We ran r²SCAN on SrCu₃Si (#129) and found that its colour parameter L* is 82, its a* is -2, its b* value is 6 and its CIE 1976 a,b chroma is 7.

When TaNi₂Te₂Se (#11) is calculated with r2SCAN+rVV10, the colour parameter L* is 69, the a* is 1, the b* value is -2 and the CIE 1976 a,b chroma is 2.

We ran r²SCAN on Y₂MnPdC (#123) and found that its colour parameter L* is 71, its a* is 6, its b* value is 3 and its CIE 1976 a,b chroma is 7.

When LaYAg4 (Cmmm) is calculated with r²SCAN, the colour parameter L* is 80, the a* is -4, the b* value is 5 and the CIE 1976 a,b chroma is 6.